DFT results

Compound; Space group; Functional; Electronic heat capacity coefficient γ [mJ/(mol K²)]
FeB-type TiSi; Pnma; PBEsol+DMFT; 1.358
ZrNbAl; P4/nmm; PBEsol+DMFT; 7.428